DFT results

Compound; Space group; System; Theory; Change of net moment [μB]
C2H10Ce2F10N2; C2/c; neutral C vacancy, C-rich; r²SCAN+rVV10; 0.0
F6 O9 Si2 Ti1 Y4; No. 63; neutral Si vacancy, Si-rich conditions; DFT-r2SCAN; 0.0
Mg1 S4 Zn3; No. 215; neutral Mg vacancy, Mg-rich conditions; DFT-r2SCAN; 0.0
tungstia (WO₃); No. 14; neutral W vacancy, W-rich conditions; DFT-r2SCAN; 0.0
B2 Ba1 O13 S3; No. 62; neutral S vacancy, Wyckoff 8d, x = 0.15, y = 0.56, z = 0.06, sulfur-rich growth; DFT-r2SCAN; 0.0
lutetium nickelate perovskite; No. 14; neutral Ni vacancy, 2a position, fractional coordinates 0, 0, 0, nickel-rich environment; r²SCAN+U; -4
Ni5 O15 Sr6; No. 155; neutral O vacancy, Wyckoff site 18f, x = 0.02, y = 0.16, z = 0.12, O-rich chemical potential; r²SCAN+U; 0.0
Cr1 O7 P2; No. 4; neutral O vacancy, 2a position, fractional coordinates 0.28, 0.14, 0.01, oxygen-rich environment; r²SCAN+U; 2
V2O3; C2/c; neutral O vacancy, site 8f at 0.15 0.4 0.76, O-rich; r²SCAN+U; 2
Ba3 Fe1 O7 Sb1; No. 107; neutral O vacancy, 2a position, fractional coordinates 0, 0, 0.69, oxygen-rich environment; r²SCAN+U; 0.0
Sr2SnS3F2; Pnma; neutral Sn vacancy, Sn-rich; DFT-r2SCAN; 0.0
Ba2 Hf1 S4; No. 139; neutral Hf vacancy, Hf-rich conditions; r²SCAN+rVV10; 0.0